First-principles data

Interstitial S in monoclinic Cs2Sr3Cl8 [No. 12] was studied in r2SCAN+rVV10, where its S-induced change in net cell magnetic moment (one atom added) equals 0.00 μ_B.